Crystal	Symmetry	Theory	Result
Cu3Au-type Mn<sub>3</sub>Sb	-	PBEsol	majority-spin plasma energy 2.9 eV; majority-spin density of states at the Fermi level 0.44 per eV per atom; majority-spin electron–phonon coupling constant λ 0.44; majority-spin transport electron-phonon coupling constant 0.44; minority-spin plasma energy 2.6 eV; density of states at the Fermi energy in the minority spin channel 0.44 per eV per atom
A15 Nb<sub>3</sub>Si	Pm-3n, cubic	r2SCAN	plasma frequency 4.1 eV; Fermi velocity v<sub>F</sub> (rms) 0.30 ×10⁶ m/s; sum of the spin-up and spin-down DOS at the Fermi energy 1.16 per eV per atom; electron-phonon coupling strength 1.69; transport EPC parameter 1.66; phonon energy at which the cumulative transport electron-phonon coupling reaches half its total 17 meV
BaIr<sub>2</sub>GaAs	I4mm, tetragonal	PBEsol+SOC	plasma frequency 3.0 eV; Fermi velocity v<sub>F</sub> (rms) 0.54 ×10⁶ m/s; sum of the spin-up and spin-down DOS at the Fermi energy 0.24 per eV per atom; electron-phonon coupling strength 0.22; transport EPC parameter 0.22; phonon energy at which the cumulative transport electron-phonon coupling reaches half its total 11 meV
SrRh<sub>4</sub>As<sub>12</sub>	Im-3, cubic	r2SCAN	plasma frequency 2.2 eV; Fermi velocity v<sub>F</sub> (rms) 0.26 ×10⁶ m/s; ω<sub>log</sub> 18 meV; λ-weighted rms phonon frequency √⟨ω²⟩ 20 meV; product λ⟨ω²⟩ of electron-phonon coupling strength and mean-square phonon energy 270 meV²; phonon energy at which the cumulative electron-phonon coupling λ(ω) reaches half its total 18 meV
ScTeS	Cmcm, orthorhombic	r2SCAN	plasma frequency 3.6 eV; Fermi velocity v<sub>F</sub> (rms) 0.71 ×10⁶ m/s; sum of the spin-up and spin-down DOS at the Fermi energy 0.25 per eV per atom; electron-phonon coupling strength 0.32; transport EPC parameter 0.41; phonon energy at which the cumulative transport electron-phonon coupling reaches half its total 15 meV
VW<sub>4</sub>Si<sub>10</sub>	I4/mmm, tetragonal	r2SCAN	plasma frequency 2.7 eV; Fermi velocity v<sub>F</sub> (rms) 0.48 ×10⁶ m/s; sum of the spin-up and spin-down DOS at the Fermi energy 0.16 per eV per atom; electron-phonon coupling strength 0.17; transport EPC parameter 0.17; phonon energy at which the cumulative transport electron-phonon coupling reaches half its total 35 meV
Ni<sub>3</sub>Sn	P6<sub>3</sub>/mmc, hexagonal	PBEsol+SOC	plasma frequency 4.0 eV; Fermi velocity v<sub>F</sub> (rms) 0.37 ×10⁶ m/s; ω<sub>log</sub> 18 meV; λ-weighted rms phonon frequency √⟨ω²⟩ 20 meV; product λ⟨ω²⟩ of electron-phonon coupling strength and mean-square phonon energy 61 meV²; phonon energy at which the cumulative electron-phonon coupling λ(ω) reaches half its total 19 meV
NdRhSi<sub>2</sub>	Cmcm, orthorhombic	r2SCAN	plasma frequency 4.9 eV; Fermi velocity v<sub>F</sub> (rms) 0.64 ×10⁶ m/s; ω<sub>log</sub> 16 meV; λ-weighted rms phonon frequency √⟨ω²⟩ 22 meV; product λ⟨ω²⟩ of electron-phonon coupling strength and mean-square phonon energy 330 meV²; phonon energy at which the cumulative electron-phonon coupling λ(ω) reaches half its total 14 meV
TaRh<sub>3</sub>Al<sub>2</sub>	P4/mmm, tetragonal	r2SCAN	plasma frequency 5.4 eV; Fermi velocity v<sub>F</sub> (rms) 0.73 ×10⁶ m/s; sum of the spin-up and spin-down DOS at the Fermi energy 0.30 per eV per atom; electron-phonon coupling strength 0.32; transport EPC parameter 0.31; phonon energy at which the cumulative transport electron-phonon coupling reaches half its total 12 meV
ScAu<sub>3</sub>	Pmmn, orthorhombic	r2SCAN	plasma frequency 4.8 eV; Fermi velocity v<sub>F</sub> (rms) 0.66 ×10⁶ m/s; ω<sub>log</sub> 10 meV; λ-weighted rms phonon frequency √⟨ω²⟩ 14 meV; product λ⟨ω²⟩ of electron-phonon coupling strength and mean-square phonon energy 60 meV²; phonon energy at which the cumulative electron-phonon coupling λ(ω) reaches half its total 9.0 meV
Ta<sub>4</sub>NbRh	Cmmm, orthorhombic	r2SCAN	ħω_p,a 5.5 eV; plasma frequency along the b axis 4.0 eV; c-axis plasma frequency 5.3 eV
Hf<sub>4</sub>Al<sub>3</sub>	P6/mmm, hexagonal	r2SCAN	ħω_p,a 2.7 eV; c-axis plasma frequency 4.7 eV
LaNiZnSn<sub>2</sub>	P4/nmm, tetragonal	PBEsol+SOC	plasma frequency 4.0 eV; Fermi velocity v<sub>F</sub> (rms) 0.58 ×10⁶ m/s; ω<sub>log</sub> 9.9 meV; λ-weighted rms phonon frequency √⟨ω²⟩ 14 meV; product λ⟨ω²⟩ of electron-phonon coupling strength and mean-square phonon energy 55 meV²; phonon energy at which the cumulative electron-phonon coupling λ(ω) reaches half its total 11 meV
ScCuGa<sub>2</sub>	Cmcm, orthorhombic	r2SCAN	plasma frequency 4.2 eV; Fermi velocity v<sub>F</sub> (rms) 0.53 ×10⁶ m/s; ω<sub>log</sub> 16 meV; λ-weighted rms phonon frequency √⟨ω²⟩ 19 meV; product λ⟨ω²⟩ of electron-phonon coupling strength and mean-square phonon energy 120 meV²; phonon energy at which the cumulative electron-phonon coupling λ(ω) reaches half its total 17 meV
Ir<sub>2</sub>ZnAl	P4/mmm, tetragonal	PBEsol+SOC	plasma frequency 6.2 eV; Fermi velocity v<sub>F</sub> (rms) 0.87 ×10⁶ m/s; sum of the spin-up and spin-down DOS at the Fermi energy 0.26 per eV per atom; electron-phonon coupling strength 0.15; transport EPC parameter 0.15; phonon energy at which the cumulative transport electron-phonon coupling reaches half its total 14 meV
Sc<sub>6</sub>As<sub>5</sub>S	C2/m, monoclinic	r2SCAN	plasma frequency 3.4 eV; Fermi velocity v<sub>F</sub> (rms) 0.70 ×10⁶ m/s; sum of the spin-up and spin-down DOS at the Fermi energy 0.18 per eV per atom; electron-phonon coupling strength 0.14; transport EPC parameter 0.17; phonon energy at which the cumulative transport electron-phonon coupling reaches half its total 29 meV
Zr<sub>4</sub>Sb<sub>2</sub>AsP	P-3m1, trigonal	r2SCAN	ħω_p,a 2.6 eV; c-axis plasma frequency 2.0 eV